[r²SCAN] BaThIr4Ge4 [P4/mmm]: volume of the unit cell = 195.6 Å³, number of formula units Z = 1
[SevenNet-l3i5 (machine-learned potential)] LaAg2O4 (lanthanum silver oxide) [I41/a, no. 88]: volume of the conventional unit cell = 396.9 Å³, number of atoms in the cell = 28, volume per atom = 14.18 Å³
[GGA-PBEsol] ordered CdS0.5Te0.5 [P3m1, no. 156]: volume of the unit cell = 234.8 Å³, number of atoms in the cell = 8
[LAK] NbP (niobium phosphide) [I41md, no. 109]: cell volume V (Z = 4) = 130.7 Å³
[PET-OMat-S (machine-learned potential)] Ti-Ta-Nb-Mo compound Ti4TaNbMo6 [Cm, no. 8]: unit cell volume = 392.1 Å³, number of formula units Z = 2
[r²SCAN] Na-Pd-Pb compound NaPdPb [Fmmm, no. 69]: unit cell volume = 534.7 Å³, number of formula units Z = 8
[r2SCAN+rVV10] SrZn3Sb3 (strontium zinc antimonide) [P63/m, no. 176]: volume of the unit cell = 417.2 Å³, number of atoms in the cell = 14
[GGA-PBEsol] C2GeV4Zn [P-6m2, no. 187]: unit cell volume (Z = 1) = 92.77 Å³, volume per atom = 11.60 Å³
[LDA+SOC] KLaI4 (potassium lanthanum iodide) [P4/mmm, no. 123]: unit cell volume (Z = 1) = 236.2 Å³
[r²SCAN] BaHfWO6 (barium hafnium tungsten oxide) [P212121, no. 19]: unit cell volume = 515.2 Å³, number of formula units Z = 4, volume per atom = 14.31 Å³
[r²SCAN] VOsSb3 (vanadium osmium antimonide) [P-4c2, no. 116]: volume of the unit cell (20 atoms) = 400.0 Å³, volume per atom = 20.00 Å³
[HISS] LiAlSnS4 (lithium aluminum tin sulfide) [I-4, no. 82]: volume of the conventional unit cell (14 atoms) = 323.9 Å³
[PET-MAD (a learned potential that was trained on r2SCAN), at its own relaxed structure and not DFT's] α-P4S3 [Pnma, no. 62]: cell volume V (56 atoms) = 1530 Å³
[vdW-DF] ZrTi2V6Mn3 [Immm]: unit cell volume = 344.8 Å³, number of atoms in the cell = 24, volume per atom = 14.37 Å³
[HSE06] Al3PSb2 [P3m1]: unit cell volume = 157.2 Å³, number of atoms in the cell = 6
[r²SCAN] Ge2Hf3Rh3Si [P-6, no. 174]: cell volume V = 145.7 Å³, number of formula units Z = 1
[r2SCAN+U] Cr7FeO48Sb8Sr16 [I4/m, no. 87]: volume of the conventional unit cell (160 atoms) = 1963 Å³
[r²SCAN] Tl3GaAlSb5 (thallium gallium aluminum antimonide) [Imm2, no. 44]: cell volume = 677.7 Å³, number of atoms in the cell = 20, volume per atom = 33.89 Å³
[r²SCAN] AsBaO6Pd [P312, no. 149]: unit cell volume (9 atoms) = 129.3 Å³
[MACE-MPA-0 (machine-learned potential)] MgHgMn2Te4 (magnesium mercury manganese telluride) [R3m, no. 160] (remark: not the ground state): unit cell volume (hexagonal axes) = 825.8 Å³, number of formula units Z = 3
[r²SCAN] Cl4GeNa2 [Cmmm, no. 65]: unit cell volume (Z = 2) = 353.2 Å³
[MEAM (force field)] Co4Cu [Cm]: cell volume (Z = 4) = 226.4 Å³, volume per atom = 11.32 Å³
[MACE-MPA-0 (machine-learned potential)] Y4CuO7 (yttrium copper oxide) [C2/m, no. 12]: volume of the conventional unit cell (24 atoms) = 319.3 Å³
[r²SCAN] OsPt3Si2 [P-4m2]: unit cell volume (6 atoms) = 91.20 Å³, volume per atom = 15.20 Å³